Within r2SCAN + SOC, conduction electrons in CNAS (NbAl3Ca3Si2O14) is found to have a highest power factor over relaxation time (300 K) of 14 ×10¹⁰ W/(m K² s), a highest power factor over relaxation time (600 K) of 15 ×10¹⁰ W/(m K² s) and a highest power factor over relaxation time (900 K) of 13 ×10¹⁰ W/(m K² s). GaNb2C (R3m) was studied in vdW-DF2, where its formation energy equals -0.46 eV/atom. Within r2SCAN+rVV10, Ag5AsSe4 (P1) is found to have an energy above hull of 28 meV/atom, a cohesive energy of 3.08 eV/atom and a density of 6.95 g/cm³. C4H6CdO6 (P-1) was studied in r2SCAN+rVV10, where its hydrostatic bulk modulus equals 19.5 GPa. In4BaTe7 (Pmn21) was studied in r2SCAN+rVV10, where its distance to the next valence band equals 0.00 eV. Ru4Sc3Si (P4/mmm) was studied in r2SCAN, where its elastic constant (C11) equals 321 GPa, its elastic constant (C12) equals 94.1 GPa, its elastic constant (C13) equals 106 GPa, its elastic constant (C33) equals 302 GPa, its elastic constant (C44) equals 39.9 GPa and its elastic constant (C66) equals 65.8 GPa. Within r2SCAN+rVV10, CsMgZnCl5 (C2/c) is found to have a quadrupole coupling size (Mg) of 8.64 MHz, a highest NQR line (Mg) of 2.30 MHz, a field gradient Vzz (Zn) of -0.97 ×10²¹ V/m², a field gradient's asymmetry (Zn) of 0.57, a quadrupole coupling size (Zn) of 2.85 MHz and a highest NQR line (Zn) of 0.810 MHz. Within r2SCAN+rVV10, In6RhSb2 (P-62m) is found to have an absorption of a small sphere in water (400 to 700 nm) of 11 μm²/μm³ and an absorption of a small sphere in water (700 to 1350 nm) of 2.9 μm²/μm³. Within SevenNet-0 (machine-learned potential), Pd2TiHf3 (P4mm) is found to have a volume of 18.8 Å³/atom. Within r2SCAN+rVV10, HoLa2Tl3Te6 (C2/m) is found to have a hole mass (at 2° from the normal to the ab plane) of 0.22 m_e and a hole mass (across that direction) of 0.31 m_e. Rh6CrV (P4/mmm) was studied in r2SCAN + SOC, where its orbital moments (spins along c, V) equals -0.008 μB and its orbital moments (spins along a, V) equals -0.011 μB. Within Boltzmann equation in r2SCAN+rVV10, AlAuTe2 (I-42d) (temperature: 300) is found to have a mean width of the phonons, as a share of their frequency, at 300 K by the Boltzmann equation in r2SCAN of 12.91 %. Within r2SCAN, Nb2Se2S (P21/m) is found to have a mean interband ε2 from 800 to 2500 nm of 16. Within r2SCAN, Ge 3d in Sn7GeO16 (Immm) (reference: germanium, in space group 227) is found to have a binding energy from the valence band top of 29.42 eV, a binding energy shift of 0.06 eV, an initial state part of the shift of -0.85 eV and a screening part of the shift of 0.91 eV. Zn2NbTi5 (I4/mmm) was studied in r2SCAN, where its permittivity at 633 nm (ε1) equals 1.2 and its permittivity at 633 nm (ε2) equals 22. Mg2Ag2Sr3P4 (P-3m1) ((10-10) in-plane biaxial strain of +2%) was studied in CAM-B3LYP, where its calculated band gap equals 3.26 eV. Within r2SCAN, AuAc2O2 (I4/mmm) is found to have a mean Bader charge (Au) of -1.31 e, a mean Bader charge (Ac) of 2.10 e and a mean Bader charge (O) of -1.44 e. Co3Fe2 (I4/mmm) was studied in r2SCAN, where its wavelength (dip in reflectance) equals 520 nm and its reflectance (dip in reflectance) equals 48 %. Sn3Pt4NiBa2 (P-4m2) was studied in r2SCAN, where its states at the Fermi level equals 0.54 per eV per atom. Within PET-MAD-S 1.6 (machine-learned potential), MoP (P-6m2) (+3.6% shear strain between [11-20] and [0001]) is found to have an energy relative to the unstrained cell of 8.943 meV/atom and a shear stress of 5.517 GPa. Within r2SCAN+rVV10, La4SiPBr2 (P2/m) is found to have a unscreened plasma energy of free electrons of 3.29 eV, a least unscreened plasma energy over polarisations of 2.24 eV, a lowest plasmon of 10.31 eV, a sunlight absorbed by an opaque piece of 58 %, a daylight through a 10 nm film of 62 % and a width of hyperbolic range of 0.24 eV. Within r2SCAN, AuPd6Nb (P4/mmm) is found to have a field gradient Vzz (Nb) of -1.23 ×10²¹ V/m², a field gradient's asymmetry (Nb) of 0.00, a quadrupole coupling size (Nb) of 9.51 MHz and a highest NQR line (Nb) of 1.59 MHz. C20H16Cl2O4 (P-1) was studied in r2SCAN+rVV10, where its distance to the next valence band equals 0.00 eV. Al4Au3PdBa2 (P-4m2) was studied in r2SCAN, where its mean Bader basin volume (Ba) equals 25.1 Å³, its mean Bader basin volume (Pd) equals 26.5 Å³, its mean Bader basin volume (Au) equals 33.9 Å³ and its mean Bader basin volume (Al) equals 11.3 Å³. UO3 (Pm-3m) was studied in r2SCAN + SOC (remark: The undoped crystal's own electrons and holes change the coefficient by 10 μV/K or more up to 10¹⁸ per cm³ at 900 K, and the second set's often at heavier doping and lower temperature too. Those values hang on the gap, and on giving electrons and holes the same relaxation time. r2SCAN usually makes a gap too narrow. HSE06 gives these bands a gap of 2.39 eV), where its undoped Seebeck coefficient (600 K) equals 711 μV/K and its undoped Seebeck coefficient (900 K) equals 529 μV/K. Within r2SCAN, chalcopyrite ZnSiAs2 (I-42d) is found to have a Frohlich coupling (hole) of 0.12 and a Frohlich coupling (electron) of 0.14. Within r2SCAN, full-Heusler InNi2Sc is found to have a mean Bader basin volume (Sc) of 10.3 Å³, a mean Bader basin volume (Ni) of 15.9 Å³ and a mean Bader basin volume (In) of 18.1 Å³. GeSb3 (R-3m) was studied in HSE06 (remark: doubtful: it includes the strain energy of another functional's geometry), where its formation energy equals 0.11 eV/atom. MgAuTe2 (P-3m1) was studied in r2SCAN+rVV10, where its volume equals 29.7 Å³/atom. Within r2SCAN, PtRh5Ti2 (Pbam) is found to have a states at the Fermi level of 0.62 per eV per atom. TaNbGe (P-62m) was studied in PET-OMat-S (machine-learned potential), where its shear modulus (Hill average) equals 70.20 GPa, its Young's modulus (Hill average) equals 187.1 GPa, its elastic constant C11 equals 278.8 GPa, its elastic constant C12 equals 154.0 GPa, its elastic constant C13 equals 139.2 GPa and its elastic constant C33 equals 259.6 GPa. Within r2SCAN+U+rVV10, Fe2TlCsBr8 (P-1) is found to have a calculated band gap of 2.16 eV.